Calculated properties

| Crystal | Symmetry | Functional | Remark | Result |
|---|---|---|---|---|
| La3Ni2B2N3 | I4/mmm | r²SCAN | - | cell volume V (20 atoms) 281.0 Å³; volume per atom 14.05 Å³ |
| orthorhombic ordered Hg0.5Cd0.5S0.25Te0.75 | Pmmm, no. 47 | r²SCAN | - | unit cell volume 211.9 Å³; number of atoms in the cell 8 |
| SbAsTe3 | Pnma | r2SCAN+rVV10 | - | unit cell volume 633.0 Å³; number of atoms in the cell 20 |
| cubic NaI | Fm-3m, no. 225 | PET-OMAD-S (machine-learned potential) | - | cell volume 263.2 Å³; number of formula units Z 4 |
| AuAsZr2O6 | P4/mmm | MACE-MPA-0 (machine-learned potential) | - | unit cell volume (10 atoms) 137.0 Å³; volume per atom 13.70 Å³ |
| monoclinic Ta2W2Nb | C2/m, no. 12 | HSE06 | - | unit-cell volume (10 atoms) 169.7 Å³ |
| tetragonal FeO | P42/mmc, no. 131 | PBE | not the ground state | unit-cell volume 41.43 Å³; number of atoms in the cell 4 |
| orthorhombic La12Ni5In | Immm, no. 71 | r²SCAN | - | cell volume V 1045 Å³; number of atoms in the cell 36 |
| tetragonal HfTiGe2O8 | I-4, no. 82 | vdW-DF2 | - | unit cell volume 257.8 Å³; number of formula units Z 2; volume per atom 10.74 Å³ |
| 1T-PtS2 | P-3m1, no. 164 | RPBE | it relaxed far from the starting structure | volume of the unit cell (Z = 1) 83.58 Å³; volume per atom 27.86 Å³ |
| rhombohedral YZrN2 | R-3m, no. 166 | r²SCAN | - | unit cell volume (hexagonal axes, Z = 3) 157.8 Å³ |
| Ga | Cmcm | r2SCAN+D3(BJ)-ATM | - | cell volume 71.38 Å³; number of atoms in the cell 4 |